Simulation summary

We ran PET-MAD, on structures that it relaxed and DFT didn't on the (10-10) surface of hexagonal Lu2Mn12P7 [P-6] (remark: on the Mn2P side of (10−10), next to Mn) and found that its H2 dissociation barrier from the adsorbed state, with energies and relaxed structures from a machine-learned interatomic potential is 0.00 eV, its MLIP transition-state energy for H2 dissociation on MLIP-relaxed structures is -1.02 eV and its co-adsorption energy of neighbouring H2 fragments from a machine-learning interatomic potential at its own optimised geometries is -1.76 eV.